First-principles data

crystal, space group, system, method, remark, result
SnNi2Li, "Fm-3m, no. 225", -, r2SCAN, -, colour CIELAB (L*) 75; colour CIELAB (a*) 4; colour CIELAB (b*) 11; colour CIELAB (C*) 12
Bi4Pb7Te11Se2, "C2/m, no. 12", -, r2SCAN+rVV10, -, net magnetic moment 0.0 μB per atom
CoMn3Pr2Ge4, "P-4m2, no. 115", -, r2SCAN, -, volume 19 Å³ per atom
Tl3CdLi8, "Cm, no. 8", -, r2SCAN, -, unscreened plasma energy of free electrons 5.18 eV; least unscreened plasma energy over polarisations 4.46 eV; lowest plasmon 10.19 eV; plasmonic quality −ε1/ε2 at 633 nm 0.82; sunlight absorbed by an opaque piece 33 %; daylight through a 10 nm film 43 %
DyIrSi3, I4mm, electrons, r2SCAN+SOC, "The undoped crystal's own electrons and holes change the coefficient by 10 μV/K or more up to 10²¹ per cm³ at 300 K, up to 10²¹ at 600 K and up to 10²¹ at 900 K, and the second set's often at heavier doping and lower temperature too. Those values, of which some even have their sign reversed, hang on the overlap, and on giving electrons and holes the same relaxation time. In the DFT code and without spin-orbit coupling, HSE06 gives these bands no gap", Seebeck coefficient at 600 K (doping 1e+18 per cm³) 3 μV/K; Seebeck coefficient at 600 K (doping 1e+19 per cm³) 3 μV/K; Seebeck coefficient at 600 K (doping 1e+20 per cm³) 3 μV/K; Seebeck coefficient at 600 K (doping 1e+21 per cm³) 2 μV/K
RhAsSe, "P213, no. 198", -, r2SCAN, -, formation energy -0.7 eV per atom
RhFe2Ti, "F-43m, no. 216", -, r2SCAN, -, magnetisation 1.07 T; spin polarisation at Fermi level 42 %
Ag2Rb2GeS4, "C2/c, no. 15", -, r2SCAN+rVV10, -, bulk over shear modulus 2.14; longitudinal sound speed 3.06 km/s; transverse sound speed 1.64 km/s; mean sound speed 1.83 km/s; Debye temperature 185 K; minimum lattice thermal conductivity 0.41 W/(m K)